Computed values

Calculations on Rb2Na4Be2O5 [P42/mnm] with r2SCAN meta-GGA yield an average Bader charge of Rb of 0.77 e, an average Bader charge of Na of 0.85 e, an average Bader charge of Be of 1.73 e and an average Bader charge of O of -1.68 e. Calculations on BaCuAl6 [P4/mmm] with r2SCAN meta-GGA yield an average Bader charge of Ba of 1.07 e, an average Bader charge of Cu of -1.98 e and an average Bader charge of Al of 0.15 e. Calculations on monoclinic AlCa₆In₃ [P2₁/m] with r2SCAN meta-GGA yield an average Bader charge of Ca of 1.25 e, an average Bader charge of In of -1.75 e and an average Bader charge of Al of -2.22 e. With r2SCAN+rVV10, we obtain for triclinic C₁₆H₁₈N₂Zn [P1̄] an average Bader charge of N of -1.33 e, an average Bader charge of H of 0.04 e, an average Bader charge of Zn of 0.98 e and an average Bader charge of C of 0.06 e. Calculations on hexagonal NbSb₅U₃ [P6₃/mcm] with r2SCAN+rVV10 yield an average Bader charge of U of 1.37 e, an average Bader charge of Nb of 0.84 e and an average Bader charge of Sb of -0.99 e. With r2SCAN+rVV10, we obtain for monoclinic Bi₂Sr [P2₁/m] an average Bader charge of Sr of 1.36 e and an average Bader charge of Bi of -0.68 e. With r2SCAN meta-GGA, we obtain for antiperovskite Fe₃NRh [Pm3̄m] an average Bader charge of Fe of 0.78 e, an average Bader charge of Rh of -0.78 e and an average Bader charge of N of -1.54 e. Calculations on Na2Sn(C2O4)2 [C2/c] with r2SCAN meta-GGA yield an average Bader charge of Na of 0.90 e, an average Bader charge of Sn of 1.50 e, an average Bader charge of C of 1.75 e and an average Bader charge of O of -1.29 e. Calculations on monoclinic C₆H₁₆BrN [P2₁] with r2SCAN+rVV10 yield an average Bader charge of C of 0.08 e, an average Bader charge of H of 0.09 e, an average Bader charge of N of -1.10 e and an average Bader charge of Br of -0.74 e. With r2SCAN meta-GGA, we obtain for orthorhombic NbPt₅ [Cmmm] an average Bader charge of Nb of 1.77 e and an average Bader charge of Pt of -0.35 e. Calculations on hexagonal Ba₃C₃N₃Ni [P6₃/m] with r2SCAN meta-GGA yield an average Bader charge of Ba of 1.38 e, an average Bader charge of Ni of 0.13 e, an average Bader charge of C of 0.30 e and an average Bader charge of N of -1.70 e. With r2SCAN meta-GGA, we obtain for Rb3Sc(BO3)2 [P-3m1] an average Bader charge of Rb of 0.84 e, an average Bader charge of Sc of 2.17 e, an average Bader charge of B of 2.39 e and an average Bader charge of O of -1.58 e.